Computed values

Compound, Space group, Functional, Magnetic moment [μB per formula unit]
Cu2Mg2S3, R-3m, r2SCAN, 0.00
TlTiTaO6, "P21/c, #14", r2SCAN+U, 0.00